Calculated properties

formula; symmetry; theory; result
tetragonal ordered K1.5Rb0.5CuAuCl2Br4; P-4m2, tetragonal; HSE; "unit cell volume (20 atoms) 620.8 Å³; volume per atom 31.04 Å³"
tetragonal Pb3Ca2Sb3; P-4m2, tetragonal; GGA-PBE; "unit cell volume 235.0 Å³; number of atoms in the cell 8"
monoclinic AlGa4PSb4; Cm, monoclinic; GGA-PBEsol; "unit cell volume 539.7 Å³; number of formula units Z 2"
Cd4SnS3Te2; I4mm; DFT-LDA; cell volume V (Z = 2) 460.7 Å³
tetragonal AlNi2V; P4/mmm, tetragonal; r²SCAN; "conventional cell volume (Z = 1) 46.81 Å³; volume per atom 11.70 Å³"
rhombohedral Ti3Be2N4; R-3m, rhombohedral; r²SCAN; "volume of the unit cell (hexagonal axes, 27 atoms) 229.0 Å³; volume per atom 8.480 Å³"
rhombohedral Pd3Ca2Sb; R-3m, rhombohedral; r²SCAN; "cell volume (hexagonal axes) 363.9 Å³; number of atoms in the cell 18"
Zn2Co2FeO5; C2; r²SCAN+U; "volume of the conventional unit cell 239.2 Å³; number of atoms in the cell 20"
tetragonal V2CN; P4/mmm, tetragonal; DFT-LDA; "unit-cell volume 33.63 Å³; number of formula units Z 1"
trigonal Cr8GaTe16; P-3m1, trigonal; r²SCAN+rVV10; "volume of the unit cell (25 atoms) 651.2 Å³; volume per atom 26.05 Å³"
AuGaSTe; R3m; PET-OMAD-S (machine-learned potential); "cell volume (hexagonal axes) 302.3 Å³; number of formula units Z 3"
hexagonal Co3Pd3GeSi2; P-6, hexagonal; GGA-PBE; "unit-cell volume 117.6 Å³; number of atoms in the cell 9"